r2SCAN run on orthorhombic Er6Co2Ga [Immm, no. 71] finished: electron occupation of the 4p subshell per gallium atom = 2.6, EF-referenced center of mass of the occupied Ga 4p partial DOS = -1.73 eV